ordered CaRh2Sn0.5Ge1.5 [No. 115] | r2SCAN | nearest neighbours (Rh–Ge) 2.44 Å | nearest neighbours (Rh–Sn) 2.58 Å | nearest neighbours (Ca–Rh) 3.23 Å
La2WO4(TeO3)2 [No. 15] | r2SCAN | nearest neighbours (W–O) 1.79 Å | nearest neighbours (Te–O) 1.88 Å | nearest neighbours (La–O) 2.43 Å